DFT results

1. CaB2Se6 (No. 64): r2SCAN+rVV10 effective hole mass for density of states calculations 0.54 m0, effective DOS N_v (T = 300 K) 9.9e+18 cm^-3, energy spacing of the two uppermost valence bands 0.43 eV
2. YPSe3S (No. 2): r2SCAN+rVV10 effective hole mass for density of states calculations 3.2 m0, effective DOS N_v (T = 300 K) 1.5e+20 cm^-3, energy spacing of the two uppermost valence bands 0.01 eV
3. Te2SeO7 (No. 31): r2SCAN+rVV10 effective hole mass for density of states calculations 2.0 m0, effective DOS N_v (T = 300 K) 7.1e+19 cm^-3, energy spacing of the two uppermost valence bands 0.41 eV